Simulation summary

pavonite (AgBi3S5) / r2SCAN / F_vib(50 K): 24 meV atom⁻¹ / F_vib(100 K): 18 meV atom⁻¹ / F_vib(200 K): -9 meV atom⁻¹ / F_vib(298 K): -46 meV atom⁻¹ / F_vib(600 K): -204 meV atom⁻¹ / F_vib(1000 K): -472 meV atom⁻¹
CoFe3(PO4)4 in Pm / r2SCAN+U / B_0: 61 GPa
Ti4VC2N3 in R3m, substitutional S impurity at the N site (site 3 of 3), site fraction 1/12 / LDA / DOS near E_F (about ±0.4 eV): 0.388 states/eV per atom
Al4S4TeSe in Cm / LDA (remark: doubtful: it includes the strain energy of another functional's geometry) / mixing energy relative to Al2S2Se and Al2S2Te in the C2/m structure: 6.381 meV atom⁻¹
CoNiAl2 in P4/mmm, on the lattice of CoNiZn2 / PBEsol / lowest zone-centre optic mode frequency (negative when imaginary): 157.3 cm^-1
RbCdAuS2 in Pcca / r2SCAN+rVV10 / B/G ratio: 2.86 / longitudinal speed of sound: 2.53 km s⁻¹ / shear-wave speed c_s: 1.24 km s⁻¹ / mean sound speed: 1.39 km s⁻¹ / Debye temperature T_D: 139 K / amorphous limit of the lattice thermal conductivity: 0.31 W m⁻¹ K⁻¹
Mg4PdAu5 in P4/mmm / r2SCAN / main component V_zz of the EFG tensor at Pd: 3.59 ×10²¹ V/m² / Pd quadrupolar asymmetry parameter η_Q: 0.00 / size of the Pd NMR quadrupolar coupling C_Q: 57.2 MHz / highest pure quadrupole resonance frequency of palladium: 17.2 MHz
RhSbTe in P21/c / r2SCAN / N(E_F): 0.11 per eV per atom